Calculated properties

Crystal & Space group & Theory & Conventional cell volume [Å³] & Number of formula units Z & Volume per atom [Å³] \\
\hline
trigonal Zr$_2$UN$_3$ & P$\bar{3}$m1 & r²SCAN & 77.34 & 1 & 12.89 \\